DFT results

MnCoAlB$_2$ (manganese cobalt aluminum boride) (Amm2); r2SCAN; electrons per atom (filled shells, Mn 3d) 5.9; band centre from the Fermi level (filled shells, Mn 3d) -2.58 eV; electrons per atom (filled shells, Co 3d) 7.9; band centre from the Fermi level (filled shells, Co 3d) -2.42 eV; electrons per atom (filled shells, Al 3p) 2.2; band centre from the Fermi level (filled shells, Al 3p) -4.77 eV